First-principles data

AlGaMgTe<sub>2</sub>Se<sub>2</sub> in P1
functional: r2SCAN+rVV10
bulk modulus: 35 GPa